compound; symmetry; system; functional; principal component of the electric field gradient at the arsenic nucleus [10²¹ V/m²]; field-gradient asymmetry (V_xx − V_yy)/V_zz at the As nucleus; C_Q(⁷⁵As) [MHz]; As-75 NQR line position [MHz]
K2As2P; C2/m, No. 12; element: As; GGA-PBE; -29.74; 0.48; 223.63; 116.12